* In$_5$Hg$_4$Te [C2/m, monoclinic]: r²SCAN+rVV10 cell volume (Z = 2) 537.6 Å³